DFT results

We ran r2SCAN on NaGa(SeO3)2 (Pnma) and found that its energy separation between the two highest valence bands is 0.00 eV.
We ran r2SCAN+rVV10 on C12H8CdN8S2 (P-1) and found that its stiffness coefficient c45 is 9.8 GPa, its stiffness coefficient c46 is -11.7 GPa and its stiffness coefficient c56 is -10.9 GPa.
When CaF2 (Fm-3m) (+3.38% shear strain between [110] and [001]) is calculated with AM05, the lowest Γ-point phonon frequency excluding acoustic modes (imaginary reported as negative) is 236.7 cm⁻¹.
When Ba2Cu(BO3)2 (C2/m) is calculated with r2SCAN, the dE_g/dP is 11.8 meV/GPa, the calculated slope of E_g versus the natural logarithm of volume is -0.66 eV, the calculated direct band gap deformation potential ∂E_g,dir/∂ln V is -0.59 eV, the log-log slope of magnetic moment versus volume is -0.02 and the bulk modulus B is 56.2 GPa.
We ran r2SCAN+U on Tl2Pu2Br7 (Cmmm) and found that its 6s orbital population per Tl atom (occupied states) is 1.9, its centroid of the occupied Tl 6s PDOS (E_F = 0) is -6.20 eV, its 6p orbital population per Tl atom (occupied states) is 0.7, its 6d orbital population per Pu atom (occupied states) is 1.5, its 5f orbital population per Pu atom (occupied states) is 5.6 and its centroid of the occupied Pu 5f PDOS (E_F = 0) is -1.38 eV.
We ran r2SCAN+rVV10 with HSE06 band edges on interstitial Li in orthorhombic black phosphorus (in the growth limit that most favours this defect) and found that its E_f(q = +1, E_F = E_VBM) is 0.76 eV and its E_f(q = 0, E_F = E_VBM) is 1.15 eV.
We ran r2SCAN on magnesium pyrosulfate (MgS2O7) (P-1) and found that its modulus of elasticity in shear is 21 GPa and its E is 54 GPa.
We ran r2SCAN+rVV10 on C8H5Mn2NO8 (P-1) and found that its energy above the hull (EAH) is 155 meV per atom, its cohesive energy of the solid is 5.39 eV per atom and its ρ_calc is 2.44 g cm⁻³.
When Rb4Dy3BiO8 (P63/mmc) is calculated with HSE06, the ρ_calc is 6.96 g cm⁻³ and the energy relative to the most stable decomposition products is 55 meV per atom.
We ran r2SCAN+rVV10 on the hexagonal WC(10-10)/zinc-blende AlSb(110) interface (remark: this method failed a lab check: work of separation) and found that its work per unit area to separate the interface into two free surfaces is 1.64 J m-2.
When SrMoF6 (C2/m) is calculated with r2SCAN+U, the atomic volume is 20 Å3/atom.
We ran r2SCAN+rVV10 on Sr2Pt2Si (C2/c) and found that its formation energy per atom is -0.9 eV per atom.
We ran r2SCAN on TaNb3W4 (Pmmm) and found that its spectral width of the hyperbolic regime is 0.00 eV and its mean ε2 over 800–2500 nm (interband only, no Drude term) is 25.
When holes in double perovskite Sr2CaUO6 is calculated with HSE06+SOC, the Seebeck coefficient at 900 K and a carrier concentration of 1e+18 cm⁻³ is 810 uV/K, the Seebeck coefficient at 900 K and a carrier concentration of 1e+19 cm⁻³ is 612 uV/K, the Seebeck coefficient at 900 K and a carrier concentration of 1e+20 cm⁻³ is 413 uV/K and the Seebeck coefficient at 900 K and a carrier concentration of 1e+21 cm⁻³ is 216 uV/K.
We ran HSE06 on K2MgZrS4 (P2/m) and found that its calculated VBM–CBM gap is 2.1 eV.
We ran r2SCAN+U on SrCaCuO2Cl2 (I4mm) and found that its calculated VBM–CBM gap is 1.4 eV.